Calculated properties

## C5 Nb1 Ta2 Ti2 [R3m]
DFT (r2SCAN) results
cell volume (hexagonal axes): 323.4 Å³
number of formula units Z: 3

## Fe2 Ni1 Pb1 [P4/mmm]
DFT (PBEsol) results
unit cell volume (4 atoms): 55.02 Å³

## Fe5Mo3 [Im-3m]
SevenNet-l3i5 (machine-learned potential) results
unit cell volume (16 atoms): 201.1 Å³
volume per atom: 12.57 Å³

## manganese gallate [C2/m]
DFT (r2SCAN) results
remark: not the ground state
unit cell volume: 150.6 Å³
number of formula units Z: 2
volume per atom: 10.75 Å³

## Ba4AlSi3 [Pmm2]
DFT (r2SCAN) results
volume of the conventional unit cell (8 atoms): 265.9 Å³
volume per atom: 33.24 Å³

## Ge1 Pd1 Ti1 [Pnma]
DFT (PBEsol) results
cell volume: 182.1 Å³
number of atoms in the cell: 12

## Ag1 Pd1 [P-6m2]
EAM (force field) results
conventional cell volume (Z = 1): 31.55 Å³

## Li8Se3S [Pm-3m]
DFT (PBEsol) results
cell volume V: 202.7 Å³
number of formula units Z: 1